Simulation summary

[DFT (PBEsol)] NaCl-type VH: unit cell volume (8 atoms) = 59.30 Å³
[DFT (r2SCAN)] Hf2NbC3 (space group P-3m1): cell volume V = 72.21 Å³, number of formula units Z = 1
[PET-OMAD-S (machine-learned potential)] CO2 (space group Fd-3m): unit cell volume = 248.7 Å³, number of formula units Z = 8, volume per atom = 10.36 Å³
[PBE0] karrooite (MgTi2O5) (space group Cmcm): volume of the unit cell = 360.6 Å³, number of atoms in the cell = 32
[SevenNet-l3i5 (machine-learned potential)] delta-Cr: unit cell volume (8 atoms) = 94.05 Å³, volume per atom = 11.76 Å³
[PET-OMat-S (machine-learned potential)] cubic TmZn (space group Pm-3m): conventional cell volume (Z = 1) = 43.68 Å³
[r2SCAN+U] rhombohedral RbBiF4 (space group R-3m): cell volume V (hexagonal axes, 18 atoms) = 329.0 Å³
[PET-OMat-S (machine-learned potential)] zinc-blende BAs: conventional cell volume (Z = 4) = 111.9 Å³, volume per atom = 13.98 Å³
[SevenNet-0 (machine-learned potential)] monoclinic ScSbF6 (space group C2/m): volume of the conventional unit cell (Z = 2) = 303.4 Å³
[DFT (r2SCAN)] Cu3InTiSe4 (space group P21/m): conventional cell volume = 414.2 Å³, number of formula units Z = 2, volume per atom = 23.01 Å³
[TM] cubic KBaHgBi (space group F-43m): conventional cell volume (Z = 4) = 571.2 Å³
[DFT (PBEsol)] Cd4STe3 (space group C2/m): unit cell volume = 403.0 Å³, number of atoms in the cell = 16
[r2SCAN+D3(BJ)] VSSe (space group P63mc): conventional cell volume = 114.2 Å³, number of atoms in the cell = 6
[SevenNet-l3i5 (machine-learned potential)] Ba3Hf3Al2P2 (space group P-4m2) (remark: doubtful: it relaxed to a cell whose proportions differ from the given one's by over 8%): conventional cell volume = 368.4 Å³, number of atoms in the cell = 10
[GFN1-xTB (tight binding)] orthorhombic AlGaAs2 (space group Pmn21): volume of the conventional unit cell (8 atoms) = 182.3 Å³, volume per atom = 22.79 Å³
[DFT (PBEsol)] monoclinic MgInTe2I (space group P2/m): unit cell volume = 160.9 Å³, number of atoms in the cell = 5, volume per atom = 32.18 Å³
[DFT (r2SCAN)] rhombohedral LiIn(CO3)2 (space group R-3): volume of the conventional unit cell (hexagonal axes, Z = 3) = 297.6 Å³
[DFT (PBE)] rhombohedral Cs2IrCl3I3 (space group R3m): unit cell volume (hexagonal axes) = 1064 Å³, number of formula units Z = 3
[DFT (r2SCAN)] orthorhombic Cu2SiSeS2 (space group Imm2): unit cell volume = 222.4 Å³, number of formula units Z = 2, volume per atom = 18.53 Å³
[DFT (PBEsol)] tetragonal Ta5WPt2 (space group P-4m2): unit cell volume = 133.5 Å³, number of atoms in the cell = 8
[r2SCAN+rVV10] tetragonal TaZnAl2 (space group P4/mmm): unit-cell volume = 60.61 Å³, number of formula units Z = 1
[DFT (PBEsol)] CuAu2AgSn4 (space group P2/m): cell volume V (Z = 1) = 171.4 Å³, volume per atom = 21.43 Å³
[MACE-MPA-0 (machine-learned potential)] monoclinic ZrTiH4 (space group C2/m) (remark: doubtful): unit-cell volume = 100.2 Å³, number of formula units Z = 2, volume per atom = 8.347 Å³
[DFT (r2SCAN)] triclinic In2Ga4NP4As (space group P1): unit cell volume = 246.2 Å³, number of formula units Z = 1